DFT results

KAgI2 (I4/mcm)
functional: r2SCAN+rVV10
mass per unit volume: 4.98 g cm⁻³
energy relative to the most stable decomposition products: 5 meV atom⁻¹
cohesive energy per atom: 2.73 eV per atom

intermetallic Rh3Ga (Pmmn, No. 59)
functional: GGA-PBE
mass per unit volume: 11.10 g cm⁻³
energy relative to the most stable decomposition products: 50 meV atom⁻¹
cohesive energy per atom: 5.23 eV per atom
N(EF): 0.92 per eV per atom